Computed values

When Al₂BeGe₂As₄ (P4̄, no. 81) is calculated with r2SCAN+rVV10, the ΔH_f is -0.36 eV per atom.